DFT results

* BiMgIO6 (P312), at 600 K: DFT (r2SCAN) phonon frequency below which 50% of the heat is carried 63 cm^-1, phonon frequency below which 90% of the heat is carried 421 cm^-1
* CdHgS4Zn2 (Fmm2, orthorhombic): hybrid DFT (HSE06) ρ 5.229 g/cc, mean NN distance 2.412 Å
* C24H30CdN4O10S2 (C2, monoclinic): r²SCAN+rVV10 modulus of rigidity (G) 7.9 GPa, tensile modulus 20.9 GPa, Poisson's ratio 0.32, ρ 1.78 g/cc, incompressibility K 14.9 GPa, Ranganathan–Ostoja-Starzewski anisotropy index 2.6
* BrI3Pb3S (P2_1/m, monoclinic), (0 0 1) facet, I-terminated, with Br beneath, from the bulk band edges: hybrid DFT (HSE06) surface electron affinity χ 3.64 eV
* La3AgSiSe7 (P63): DFT (r2SCAN) (remark: signs depend on the cell's orientation) piezoelectric tensor component e14 0.09 C/m2, piezoelectric tensor component e15 0.24 C/m2, piezoelectric tensor component e31 0.37 C/m2, piezoelectric tensor component e33 -0.48 C/m2
* Ga6LaSc2 (P6/mmm, hexagonal): DFT (r2SCAN) average Bader charge of La 1.38 e, average Bader charge of Sc 1.54 e, average Bader charge of Ga -0.74 e
* C5H3ClCuNS (P2_1/c, monoclinic): hybrid DFT (HSE06) calculated energy band gap 2.26 eV
* CaO6V2 (C2/m, monoclinic), Vac_O migration, ion charge: -2, path: the easiest: r²SCAN on a learned potential's paths migration energy ΔE_m 0.24 eV
* Ga2MgTe4 (I-4, tetragonal), electrons in the conduction band: HSE06+SOC thermoelectric power at 300 K and a carrier density of 1e+18 cm⁻³ -419 μV K⁻¹, thermoelectric power at 300 K and a carrier density of 1e+19 cm⁻³ -240 μV K⁻¹, thermoelectric power at 300 K and a carrier density of 1e+20 cm⁻³ -115 μV K⁻¹, thermoelectric power at 300 K and a carrier density of 1e+21 cm⁻³ -52 μV K⁻¹
* CoFe7N2 (Fm-3m, cubic): DFT (r2SCAN) volume-normalised absorption cross-section of a small spherical particle in water over 400–700 nm 14 μm²/μm³, volume-normalised absorption cross-section of a small spherical particle in water over 700–1350 nm 6.8 μm²/μm³
* AgGdRbTe3 (Cmcm, orthorhombic): r²SCAN+rVV10 Fermi-level density of states g(E_F) in the presence of SOC 0.62 per eV per atom
* Mg10Sb2Te7 (C2, monoclinic): r²SCAN+rVV10 modulus of rigidity (G) 14 GPa, tensile modulus 37 GPa
* CdPbTe2 (R3m, rhombohedral): GW (G₀W₀@r²SCAN) calculated lowest direct band-gap energy E_dir 1.602 eV
* AsInO3 (R3m, rhombohedral): DFT (r2SCAN) (remark: signs depend on the cell's orientation) electronic EO coefficient r33^el -2.15 pm/V, electronic EO coefficient r22^el -0.30 pm/V, electronic EO coefficient r51^el 0.17 pm/V, electronic EO coefficient r13^el 0.16 pm/V
* SrO2 (Pnma), F on O's site, site 4c at 0.37 0.25 0.57: r²SCAN with HSE06 band edges (remark: further charges may be stable) zero-phonon line energy E_ZPL for capture of an electron by the defect with charge 0 2.63 eV, Franck–Condon relaxation energy on electron trapping by the 0 charge state 1.37 eV, average phonon energy ⟨ħω⟩ for electron trapping at a defect of charge 0 93 meV, Huang–Rhys factor S (lower bound, electron capture, q = 0) 14.8, classical electron capture barrier for charge state 0 0.29 eV, luminescence band maximum for radiative capture of an electron by the defect with charge 0 1.26 eV
* Si0.6Al0.21Ca0.19O1.705 glass: r²SCAN+rVV10 (remark: a learned potential made the glass) mass density 2.618 g/cc, tensile modulus 82.389 GPa, average coordination number of the cations 4.482, average distance between bonded atoms 1.868 Å, energy of formation ΔE_f -3.099 eV/atom